Computed values

| compound | space group | system | functional | remark | mean κL at 300 K (BTE, PBEsol) [W/m-K] | phonon thermal conductivity κph in the direction where it is lowest, from the Boltzmann equation with the PBEsol functional at 300 K [W/m-K] | ratio of highest to lowest directional lattice thermal conductivity at 300 K from the Boltzmann transport equation with PBEsol |
|---|---|---|---|---|---|---|---|
| Li4NpO5 | I4/m | temperature: 300 | Boltzmann equation in PBEsol | without scattering by spins | 3.79 | 3.63 | 1.14 |